compound	symmetry	functional	unit cell volume (32 atoms) [Å³]
Pd12InPb3	#229	MACE-MPA-0 (machine-learned potential)	554.7